| formula | space group | system | functional | result |
|---|---|---|---|---|
| AcHS | P63/mmc | at 300 K | r2SCAN | heat-carrier mean free path (median) 39 nm; median heat-carrier speed 2.2 km/s; median phonon lifetime (heat-carrying modes) 18 ps |
| Mn₃In₂Sb₃O₁₄ | C2/m, #12 | - | r²SCAN+U | band gap pressure coefficient 7.2 meV/GPa; calculated volumetric deformation potential of the energy gap -1.25 eV; calculated direct-gap volume deformation potential aV -1.25 eV; d ln μ/d ln V of the magnetic moment μ 0.11; modulus of hydrostatic compression 174 GPa |
| Fm-3m SrO(100) on Pnma Sr3SiO(010) | - | - | r²SCAN+rVV10 with HSE06 band edges | VBO (film − the substrate) -3.16 eV; CBO (film − the substrate) 0.934 eV |
| diamond cubic Si | - | defect pair of substitutional Sb and substitutional Te | HSE06 | (3+/2+) level relative to the valence band maximum 0.08 eV; (3+/2+) level's depth below the conduction band minimum 1.06 eV; (2+/+) level relative to the valence band maximum 0.25 eV; (2+/+) level's depth below the conduction band minimum 0.90 eV; (+/0) level relative to the valence band maximum 1.06 eV; donor ionization energy (+/0) 0.08 eV |
| BaFe₂PAs | I4mm, #107 | - | PET-OMat-S (machine-learned potential) | C44 40.23 GPa; ν (Hill average) 0.257; aggregate compressional wave velocity VP 4.720 km/s; aggregate shear-wave velocity VS 2.700 km/s; ΘD (elastic) 333.7 K |
| Y₈P₃S₄ | C2/m, #12 | - | r2SCAN | hyperbolic window width 0.00 eV; mean interband ε″ (800–2500 nm) 25 |
| BaAg₂SiSe₄ | I222, #23 | - | r²SCAN+rVV10 | Pugh's ratio B/G 2.51; longitudinal speed of sound 3.42 km/s; shear sound velocity 1.74 km/s; average sound speed v_avg 1.95 km/s; θD 197 K; lower limit of lattice thermal conductivity 0.44 W m-1 K-1 |
| NaRuF₆ | R3̄, #148 | (0001) in-plane biaxial strain of +0.5% | r2SCAN | strain perpendicular to the (0001) plane -0.331 % |